K2CuPdF6 (I4/mmm, no. 139) / r2SCAN+U / volume of the conventional unit cell 287.2 Å³ / number of atoms in the cell 20 / volume per atom 14.36 Å³
Ti4RuSi3 (I4/mcm) / GGA-PBE / volume of the conventional unit cell (Z = 4) 474.9 Å³